Simulation summary

[r2SCAN] Ge₂MnNi₃ (P6₃/mmc): total magnetic moment per formula unit = 0.00 μB
[r²SCAN+rVV10] β-SnS (Cmcm): magnetic moment = 0.00 μB per formula unit
[rev-vdW-DF2] HfSnSe3 (R3m): net magnetic moment = 0.00 μB/formula unit
[r2SCAN] AlB₂Ti₂ (Cmmm): total spin moment = 0.00 μB per formula unit
[r2SCAN] Na5LuO4 (C2): magnetic moment per formula unit = 0.00 μB
[r²SCAN+rVV10] ZnMn2SiS5 (I4/mmm): magnetic moment per formula unit = 0.00 μB
[r²SCAN+U] Al3CrO6 (C2/m): total spin moment = 0.00 μB/formula unit
[PBE] CuLiMn₂N (P4/mmm): net magnetic moment = 0.00 μB per formula unit